Calculations on Y2Cu2Al (P4/mbm) with r²SCAN yield an energy above the ground-state hull of 37 meV per atom, a cohesive energy E$_{c}$ of 4.27 eV per atom, a DOS at E$_{F}$ of 0.74 per eV per atom, a bare Sommerfeld coefficient of 8.75 mJ/(mol K²) and a volumetric mass density of 5.48 g/cm^3. Calculations on Ti$_{3}$C$_{2}$N (#139) with PET-OMAD-S (machine-learned potential) yield a softest optical mode frequency at q = 0 (negative if unstable) of 234.3 cm^-1, a mean linear thermal expansivity at 300 K of 4.944 10⁻⁶/K, an average Grüneisen parameter at 300 K of 1.297, a constant-pressure heat capacity (Cp) at 300 K of 105.12 J/(mol K) and an entropy at 298.15 K of 81.12 J/(mol K).